First-principles data

Compound, Space group, System, Functional, Remark, Result
ordered ZnSe0.2S0.8, "I-4m2, #119", "lithium substitutional on zinc (LiZn), crystallographic site 4e, x/a = 0, y/b = 0, z/c = 0.4", r²SCAN with HSE06 band edges, -, transition level above valence band (0/-1) 0.12 eV; transition level below conduction band (0/-1) 2.93 eV
YSi3N5, "P2_12_12_1, #19", "silicon on the nitrogen site (SiN), Wyckoff position 4a (0.18, 0.7, 0.7)", r²SCAN with HSE06 band edges, further charges may be stable, transition level above valence band (+3/+2) 1.24 eV; transition level below conduction band (+3/+2) 3.91 eV; transition level above valence band (+2/+1) 1.70 eV; transition level below conduction band (+2/+1) 3.44 eV; transition level above valence band (+1/-1) 2.86 eV; transition level below conduction band (+1/-1) 2.29 eV
HgMg2Se3, "Cc, #9", thulium substitutional on mercury (TmHg), HSE06, 4f levels left out, transition level above valence band (+1/0) 2.17 eV; transition level below conduction band (+1/0) 0.03 eV
wollastonite (CaSiO3), "P-1, #2", calcium self-interstitial (Ca_{i}), r²SCAN with HSE06 band edges, further charges may be stable, transition level above valence band (+2/+1) 5.68 eV; transition level below conduction band (+2/+1) 0.99 eV; transition level above valence band (+1/0) 5.93 eV; transition level below conduction band (+1/0) 0.73 eV
TiGeO4, "Cmmm, #65", titanium on the germanium site (TiGe), r²SCAN with HSE06 band edges, -, transition level above valence band (+1/0) 0.08 eV; transition level below conduction band (+1/0) 2.81 eV
ZnMg2S3, "Cc, #9", "zinc on the sulfur site (ZnS), Wyckoff position 4a (0.38, 0.08, 0.13)", HSE06, further charges may be stable, transition level above valence band (+4/+2) 0.66 eV; transition level below conduction band (+4/+2) 3.44 eV; transition level above valence band (+2/+1) 2.25 eV; transition level below conduction band (+2/+1) 1.85 eV; transition level above valence band (+1/0) 2.51 eV; transition level below conduction band (+1/0) 1.58 eV
Y2Mo4O15, P21/c, "F on O's site, site 4e at 0.28 0.65 0.08", HSE06, -, transition level above valence band (+1/0) 3.86 eV; transition level below conduction band (+1/0) 0.94 eV
4H-SiC, P63mc, Si on C's site next to interstitial N, r2SCAN, Si_C–N_i(+3) can rearrange into a lower defect; Si_C–N_i can rearrange into a lower defect, transition level above valence band (+3/+1) 0.55 eV
monoclinic HfO2, P21/c, F on O's site next to interstitial H, r2SCAN, -, transition level above valence band (+2/0) 2.96 eV; transition level above valence band (0/-2) 4.71 eV
ordered Mg0.5Zn0.5Se, "Pmn2_1, #31", aluminum substitutional on magnesium (AlMg), HSE06, -, transition level above valence band (+1/0) 2.94 eV; transition level below conduction band (+1/0) 0.04 eV
ScTbRb2Te4, "P2/m, #10", cerium substitutional on terbium (CeTb), r²SCAN+rVV10 with HSE06 band edges, 4f levels left out, transition level above valence band (+1/0) 0.25 eV; transition level below conduction band (+1/0) 1.46 eV
InAgTeS, "Cc, #9", indium vacancy defect (VIn), HSE06, further charges may be stable, transition level above valence band (+1/-1) 0.49 eV; transition level below conduction band (+1/-1) 0.66 eV; transition level above valence band (-1/-2) 0.95 eV; transition level below conduction band (-1/-2) 0.20 eV
molybdenite (MoS2), "P6_3/mmc, #194", chlorine substitutional on sulfur (ClS), r2SCAN, -, transition level above valence band (+1/0) 0.69 eV
"amorphous silicon-nitrogen-oxygen (40 at.% Si, 40 at.% N and 20 at.% O)", -, "sulfur substitutional on oxygen (SO), averaged over sites", HSE06, this method failed its lab check in oxides; a learned potential made the glass; the carrier often lies away from the defect, transition level above valence band (+1/0) 0.31 eV; transition level below conduction band (+1/0) 4.38 eV; transition level above valence band (0/-1) 4.00 eV; transition level below conduction band (0/-1) 0.69 eV
WO3, P21/c, Gd on W's site, HSE06, 4f levels left out, transition level above valence band (-1/-3) 1.61 eV; transition level below conduction band (-1/-3) 1.46 eV
ZnCs3H5, "I4/mcm, #140", indium substitutional on zinc (InZn), r²SCAN with HSE06 band edges, further charges may be stable, transition level above valence band (+1/-1) 2.67 eV; transition level below conduction band (+1/-1) 1.04 eV
WSrBa2O6, "R-3, #148", strontium on the barium site (SrBa), HSE06, -, transition level above valence band (+2/0) 1.03 eV; transition level below conduction band (+2/0) 3.40 eV
Mg5Rb2As4, "Cmcm, #63", "arsenic vacancy defect (VAs), crystallographic site 8f, atomic coordinates (0, 0.27, 0.1)", DD-RSH-CAM, -, transition level above valence band (+3/+2) 0.22 eV; transition level below conduction band (+3/+2) 2.20 eV; transition level above valence band (+2/+1) 0.61 eV; transition level below conduction band (+2/+1) 1.81 eV; transition level above valence band (+1/0) 2.00 eV; transition level below conduction band (+1/0) 0.42 eV
triclinic CaGe2O5, -, "oxygen vacancy defect (VO), 2i position, fractional coordinates 0.07, 0.93, 0.25", HSE06, further charges may be stable, transition level above valence band (+2/0) 3.02 eV; transition level below conduction band (+2/0) 1.60 eV; transition level above valence band (0/-2) 4.18 eV; transition level below conduction band (0/-2) 0.44 eV
HfTiO4, P2/c, interstitial H, DD-RSH-CAM, -, transition level above valence band (+1/0) 4.11 eV; transition level above valence band (0/-1) 5.27 eV
amorphous GeO2, -, "Re on Ge's site, mean over sites", r2SCAN, the same calculation in HSE06 failed its lab check; a learned potential made the glass, transition level above valence band (+2/+1) 1.36 eV; transition level above valence band (+1/0) 2.63 eV; transition level above valence band (0/-1) 3.42 eV
bixbyite Y2O3, -, "beryllium substitutional on yttrium (BeY), Wyckoff position 8a (0, 0, 0)", DD-RSH-CAM, -, transition level above valence band (+3/+2) 1.96 eV; transition level below conduction band (+3/+2) 5.09 eV; transition level above valence band (0/-1) 2.57 eV; transition level below conduction band (0/-1) 4.49 eV
Mg2HgCdS4, I-42m, S vacancy, HSE06, further charges may be stable, transition level above valence band (+2/0) 1.41 eV; transition level below conduction band (+2/0) 1.18 eV
2H-WS2, "P6_3/mmc, #194", sodium at an interstitial site (Na_{i}), r²SCAN+rVV10 with HSE06 band edges, -, transition level above valence band (+1/0) 1.50 eV; transition level below conduction band (+1/0) 0.08 eV
Ga2TeS2, "Cc, #9", tellurium vacancy defect (VTe), DD-RSH-CAM, -, transition level above valence band (+2/0) 1.12 eV; transition level below conduction band (+2/0) 1.78 eV; transition level above valence band (0/-2) 1.96 eV; transition level below conduction band (0/-2) 0.94 eV
zinc-blende InP, -, barium substitutional on indium (BaIn), r²SCAN+rVV10 with HSE06 band edges, -, transition level above valence band (+1/0) 0.41 eV; transition level below conduction band (+1/0) 1.00 eV; transition level above valence band (0/-1) 0.80 eV; transition level below conduction band (0/-1) 0.61 eV
Ti3GeO8, C222, Ge vacancy, HSE06, further charges may be stable, transition level above valence band (+1/0) 1.20 eV; transition level below conduction band (+1/0) 2.76 eV; transition level above valence band (0/-4) 1.81 eV; transition level below conduction band (0/-4) 2.16 eV
Al2Ca2O5, "Fmmm, #69", lithium substitutional on calcium (LiCa), DD-RSH-CAM, further charges may be stable, transition level above valence band (0/-1) 1.74 eV; transition level below conduction band (0/-1) 5.22 eV
kesterite ZnCu2GeTe4, -, nickel substitutional on zinc (NiZn), r²SCAN+rVV10 with HSE06 band edges, -, transition level above valence band (0/-1) 0.54 eV; transition level below conduction band (0/-1) 0.01 eV
Cu2B2SeS3, "C2, #5", beryllium substitutional on boron (BeB), r²SCAN with HSE06 band edges, -, transition level above valence band (0/-1) 0.09 eV; transition level below conduction band (0/-1) 2.48 eV
MgBa4Si2N6, "Fddd, #70", hydrogen at an interstitial site (H_{i}), r²SCAN with HSE06 band edges, -, transition level above valence band (+1/-1) 1.46 eV; transition level below conduction band (+1/-1) 1.09 eV
high-pressure clinoenstatite (MgSiO3), -, "lithium substitutional on magnesium (LiMg), crystallographic site 4e, x/a = 0, y/b = 0.73, z/c = 0.25", HSE06, further charges may be stable, transition level above valence band (0/-1) 0.92 eV; transition level below conduction band (0/-1) 5.71 eV